{"formula": "intermetallic Ru₃Co₂Rh₃", "sg": "Pmm2, orthorhombic", "xc": "vdW-DF-cx", "magnetic moment [μB/atom]": 0.21}
{"formula": "intermetallic Pr₂Y₃Pt₂Bi", "sg": "I4̄2m, tetragonal", "xc": "DFT-r2SCAN", "remark": "4f moments left out", "magnetic moment [μB/atom]": 0.00}